DFT results

ScPSe$_{3}$S in P$\bar{1}$, #2, $\mathrm{Cr_{Sc}}$ defect by r2SCAN+rVV10 with HSE06 band edges -> ZPL of the conduction-band-to-defect transition (initial charge state +1) 1.72 eV, structural relaxation energy after a defect of charge +1 captures an electron 0.78 eV, mean energy of the phonons coupled to electron capture by a center of charge +1 21 meV, classical NMP barrier (e⁻ capture, initial charge state +1) 0.29 eV, peak emission energy E$_{em}$ for electron capture at charge +1 (if radiative) 0.94 eV, full width at half maximum of the emission band at 300 K for electron capture at charge +1 0.49 eV
C$_{7}$H$_{8}$BBrO$_{3}$ in P$\bar{1}$, #2 by r2SCAN+rVV10 -> electron effective mass in a direction tilted 6 degrees from the a axis 2.5 m_e, conduction-band effective mass 4° off the ac-plane normal 8.4 m_e, electron effective mass at 24° from the normal to the ab plane 23 m_e